Computed values

hexagonal Ba4Nb2O9 in P6_3/m, hexagonal, point defect La_{Ba}, on the 2b lattice site at 0, 0, 0
functional: r2SCAN with HSE06 band edges
donor level (+1/0) above Ev: 4.27 eV